DFT results

Compound  Symmetry  Method  Result
Y2Ni  C2/m  r2SCAN  yttrium 4d occupation number per atom 2.1; barycentre of the filled part of the Y 4d band referenced to the Fermi energy -1.52 eV; nickel 3d occupation number per atom 8.9; barycentre of the filled part of the Ni 3d band referenced to the Fermi energy -1.97 eV
C₁₈H₃₄MgN₄O₁₄  P1̄, triclinic  r2SCAN+rVV10  nitrogen 2p occupation number per atom 3.8; N 2p-band center vs. VBM (occupied states) -5.88 eV; hydrogen 1s occupation number per atom 0.5; H 1s-band center vs. VBM (occupied states) -6.35 eV; carbon 2p occupation number per atom 2.6; C 2p-band center vs. VBM (occupied states) -5.28 eV
Ta₆NiSn₂  P6̄2m, hexagonal  r2SCAN  tantalum 5d occupation number per atom 4.1; barycentre of the filled part of the Ta 5d band referenced to the Fermi energy -2.35 eV; nickel 3d occupation number per atom 8.6; barycentre of the filled part of the Ni 3d band referenced to the Fermi energy -3.19 eV; tin 5s occupation number per atom 1.3; barycentre of the filled part of the Sn 5s band referenced to the Fermi energy -8.82 eV
RbTi₂Cl₈  P1̄, triclinic  r2SCAN+U+rVV10  rubidium 4p occupation number per atom 6.0; barycentre of the filled part of the Rb 4p band referenced to the Fermi energy -11.36 eV; titanium 3d occupation number per atom 2.4; chlorine 3p occupation number per atom 5.4; barycentre of the filled part of the Cl 3p band referenced to the Fermi energy -4.09 eV
LuIn₂Sn  P4/mmm, tetragonal  r2SCAN  lutetium 5d occupation number per atom 2.4; barycentre of the filled part of the Lu 5d band referenced to the Fermi energy -2.80 eV; lutetium 4f occupation number per atom 14; barycentre of the filled part of the Lu 4f band referenced to the Fermi energy -5.77 eV; indium 5s occupation number per atom 1.1; barycentre of the filled part of the In 5s band referenced to the Fermi energy -5.55 eV
Y₃ZrO  Pm3̄m, cubic  r2SCAN  yttrium 4d occupation number per atom 2.0; barycentre of the filled part of the Y 4d band referenced to the Fermi energy -1.56 eV; zirconium 4d occupation number per atom 2.9; barycentre of the filled part of the Zr 4d band referenced to the Fermi energy -1.11 eV; oxygen 2p occupation number per atom 4.9; barycentre of the filled part of the O 2p band referenced to the Fermi energy -5.74 eV
ScCu₅In₇  Imm2, orthorhombic  r2SCAN  scandium 3d occupation number per atom 2.0; barycentre of the filled part of the Sc 3d band referenced to the Fermi energy -1.69 eV; copper 3d occupation number per atom 9.7; barycentre of the filled part of the Cu 3d band referenced to the Fermi energy -3.54 eV; indium 5s occupation number per atom 1.1; barycentre of the filled part of the In 5s band referenced to the Fermi energy -6.12 eV
Sc₄W₂Si₃C₃  C2/c, monoclinic  r2SCAN  scandium 3d occupation number per atom 1.9; barycentre of the filled part of the Sc 3d band referenced to the Fermi energy -2.72 eV; tungsten 5d occupation number per atom 4.9; barycentre of the filled part of the W 5d band referenced to the Fermi energy -3.59 eV; silicon 3p occupation number per atom 2.9; barycentre of the filled part of the Si 3p band referenced to the Fermi energy -3.51 eV
RbFeCrF₆  C2, monoclinic  r2SCAN+U  rubidium 4p occupation number per atom 6.0; Rb 4p-band center vs. VBM (occupied states) -9.80 eV; iron 3d occupation number per atom 6.1; Fe 3d-band center vs. VBM (occupied states) -3.30 eV; chromium 3d occupation number per atom 3.9; Cr 3d-band center vs. VBM (occupied states) -3.46 eV
Zn₂MnF₆  R3, rhombohedral  r2SCAN+U  zinc 3d occupation number per atom 10; Zn 3d-band center vs. VBM (occupied states) -4.66 eV; manganese 3d occupation number per atom 5.1; Mn 3d-band center vs. VBM (occupied states) -1.65 eV; fluorine 2p occupation number per atom 5.8; F 2p-band center vs. VBM (occupied states) -4.33 eV
Mg₄Ni₅Sb₄  R3m, rhombohedral  r2SCAN  nickel 3d occupation number per atom 9.1; barycentre of the filled part of the Ni 3d band referenced to the Fermi energy -1.86 eV; antimony 5s occupation number per atom 1.7; barycentre of the filled part of the Sb 5s band referenced to the Fermi energy -10.16 eV; antimony 5p occupation number per atom 4.2; barycentre of the filled part of the Sb 5p band referenced to the Fermi energy -3.81 eV
Pd₇Te₃  C2/m, monoclinic  r2SCAN  palladium 4d occupation number per atom 9.3; barycentre of the filled part of the Pd 4d band referenced to the Fermi energy -2.71 eV; tellurium 5s occupation number per atom 1.8; barycentre of the filled part of the Te 5s band referenced to the Fermi energy -12.20 eV; tellurium 5p occupation number per atom 4.0; barycentre of the filled part of the Te 5p band referenced to the Fermi energy -4.67 eV
Ni₈Ga₂Sb  C2/m, monoclinic  r2SCAN  nickel 3d occupation number per atom 8.9; barycentre of the filled part of the Ni 3d band referenced to the Fermi energy -1.87 eV; gallium 4s occupation number per atom 1.2; barycentre of the filled part of the Ga 4s band referenced to the Fermi energy -7.68 eV; gallium 4p occupation number per atom 2.6; barycentre of the filled part of the Ga 4p band referenced to the Fermi energy -4.31 eV
Tl2PbS2  P-3m1  r2SCAN+rVV10  sulfur 3p occupation number per atom 4.6; barycentre of the filled part of the S 3p band referenced to the Fermi energy -3.06 eV
Bi2SbS4Br  C2/m  r2SCAN+rVV10  sulfur 3p occupation number per atom 4.6; S 3p-band center vs. VBM (occupied states) -3.10 eV; bromine 4p occupation number per atom 5.5; Br 4p-band center vs. VBM (occupied states) -2.47 eV
Cr₂P₅O₁₅  P2/c, monoclinic  r2SCAN+U  chromium 3d occupation number per atom 4.1; Cr 3d-band center vs. VBM (occupied states) -3.44 eV; phosphorus 3p occupation number per atom 0.9; P 3p-band center vs. VBM (occupied states) -8.28 eV; oxygen 2p occupation number per atom 4.7; O 2p-band center vs. VBM (occupied states) -6.16 eV